Calculated properties

[r²SCAN+rVV10] Mg5P3 (R-3m): magnetic moment = 0.00 μB/formula unit
[r²SCAN+rVV10] O4SeTi (P2_12_12_1): net moment = 0.00 μB per formula unit